formula  space group  functional  result
Zr2Te  P-3m1  r2SCAN meta-GGA  volume of the conventional unit cell (3 atoms) 74.33 Å³
cubic ordered Ta$_{0.25}$Nb$_{0.75}$C  Pm$\bar{3}$m, No. 221  r2SCAN meta-GGA  volume of the conventional unit cell (8 atoms) 89.75 Å³
tetragonal MgScNO  P4/mmm, No. 123  r2SCAN meta-GGA  volume of the conventional unit cell (Z = 1) 42.41 Å³; volume per atom 10.60 Å³
rhombohedral MnAs$_2$Te$_4$  R$\bar{3}$m, No. 166  r²SCAN+rVV10  volume of the conventional unit cell (hexagonal axes) 1204 Å³; number of atoms in the cell 42; volume per atom 28.67 Å³